Computed values

Crystal & Functional & Remark & Result \\
\hline
CoV/ZrO₂ & r2SCAN & a learned potential made the glass; this method failed a lab check: effective work function on HfO₂ & effective work function of the metal on the dielectric 4.11 eV \\
cristobalite-like BPO₄ & r2SCAN & signs depend on the cell's orientation & piezoelectric stress coefficient e14 0.03 C m⁻²; piezoelectric stress coefficient e15 0.16 C m⁻²; piezoelectric stress coefficient e31 0.25 C m⁻²; piezoelectric stress coefficient e36 0.30 C m⁻² \\